Compound  Space group  Functional  Wavelength of the dip in reflectivity [nm]  Reflectance R(λ_dip) [%]
Au2Ni6NS  R-3m  DFT-r2SCAN  470  39
Ga4Ag3MgSr2  P-4m2  DFT-r2SCAN  440  41
Pb3CuZr5  P6_3/mcm  DFT-r2SCAN  690  45
Al6AuSr  P4/mmm  DFT-r2SCAN  650  50
Sn4InAg15  P4/mmm  DFT-r2SCAN  500  56
Ni2TiSc2  Immm  DFT-r2SCAN  510  49
SnAlPd4Y2  P-3m1  DFT-r2SCAN  510  29
In4Sr2Ba  Immm  DFT-r2SCAN  740  54